First-principles data

Co<sub>3</sub>MoSi<sub>5</sub> in I-4m2, No. 119
functional: HSE
cell volume (18 atoms): 233.1 Å³

CCr<sub>6</sub>Se<sub>2</sub> in C2/m, No. 12
functional: GGA-PBEsol
cell volume V (18 atoms): 212.4 Å³

Co3AuAl4 in P4/mmm
functional: r²SCAN
unit cell volume: 101.2 Å³
number of formula units Z: 1

Co<sub>3</sub>Ge<sub>4</sub>Ir in Pm, No. 6
functional: GGA-PBEsol
conventional cell volume (Z = 1): 106.4 Å³

MgO<sub>2</sub>Sr in P4/nmm, No. 129
functional: r²SCAN
unit cell volume (Z = 2): 109.3 Å³

BiHf in P4/nmm, No. 129
functional: GGA-PBEsol
volume of the unit cell: 98.84 Å³
number of atoms in the cell: 4

C<sub>15</sub>H<sub>14</sub>O<sub>2</sub>S in P-1, No. 2
functional: r2SCAN+rVV10
unit-cell volume (Z = 2): 598.4 Å³
volume per atom: 9.350 Å³

Cu<sub>2</sub>W in I4/mmm, No. 139
functional: r²SCAN
conventional cell volume: 77.82 Å³
number of formula units Z: 2
volume per atom: 12.97 Å³

Ba<sub>3</sub>C<sub>4</sub>Co in C2/m, No. 12
functional: LDA
cell volume: 311.5 Å³
number of formula units Z: 2

BaC<sub>2</sub>N<sub>2</sub>S<sub>2</sub> in C2/m, No. 12
functional: r²SCAN
volume of the unit cell: 316.5 Å³
number of atoms in the cell: 14

AsSTh in P4/nmm, No. 129
functional: GGA-PBEsol
unit cell volume: 130.0 Å³
number of atoms in the cell: 6
volume per atom: 21.66 Å³

As<sub>2</sub>BaBe<sub>2</sub>O<sub>8</sub> in P-3m1, No. 164
functional: r²SCAN
volume of the unit cell (Z = 1): 182.1 Å³
volume per atom: 14.01 Å³

Al<sub>2</sub>Ba in Imma, No. 74
functional: r²SCAN
unit cell volume: 326.4 Å³
number of atoms in the cell: 12

HfSe in P-6m2, No. 187
functional: GGA-PBE
cell volume V: 39.08 Å³
number of formula units Z: 1

Ga<sub>7</sub>InS<sub>2</sub>Se<sub>6</sub> in P3m1, No. 156
functional: r2SCAN+D3(BJ)
cell volume V (16 atoms): 389.5 Å³
volume per atom: 24.34 Å³

Br<sub>8</sub>KTlV<sub>2</sub> in R-3, No. 148
functional: r2SCAN+U+rVV10
cell volume V (hexagonal axes): 1220 Å³
number of atoms in the cell: 36